## tin(IV) sulfide (R-3m)
r2SCAN+rVV10 with HSE06 band edges results
p-type pinning level above the valence band edge: 1.22 eV

## MgZnSeS (P3m1)
r2SCAN with HSE06 band edges results
p-type pinning level above the valence band edge: 0.12 eV
n-type Fermi-level limit below the conduction band edge: -0.27 eV

## pyrite-type magnesium peroxide
r2SCAN with HSE06 band edges results
remark: only lower bounds
p-type pinning level above the valence band edge: -0.49 eV

## Ba5Pt2O9 (P321)
r2SCAN with HSE06 band edges results
p-type pinning level above the valence band edge: 0.96 eV
n-type Fermi-level limit below the conduction band edge: 1.83 eV